GGA-PBE gives β-Cu2P2O7 (C2/m) a net moment of 0.00 μB per formula unit. PBE+U gives Ti7VRb3O17 (Cm) (remark: another spin order may be lower) a net moment of 1.99 μB per formula unit. r2SCAN meta-GGA gives FeSi-type RuSi a net moment of 0.00 μB per formula unit. r2SCAN meta-GGA gives Y4Co3Ga16 (P4/mmm) a net moment of 0.00 μB per formula unit.